## CaYCu$_{4}$Si$_{4}$ (P4/mmm)
PBEsol results
ρ: 5.32 g/cc
formation energy with respect to competing phases: -2 meV/atom
density of states at the Fermi energy: 0.25 per eV per atom

## VCrIr6 (P-6m2), neutral V-on-Ir antisite (site 1 of 2), 24-atom cell
HSE06 results
density of states N(E) averaged over approximately E$_{F}$ ± 0.4 eV: 0.492 states/eV per atom

## Ni$_{3}$AgAu$_{2}$In$_{6}$ (R$\bar{3}$)
r2SCAN+SOC results
theoretical band gap: 0.00 eV

## CdAs4 (P41212)
r2SCAN+rVV10 results
ρ: 5.67 g/cc
formation energy with respect to competing phases: -1 meV/atom
atomization energy per atom: 2.79 eV per atom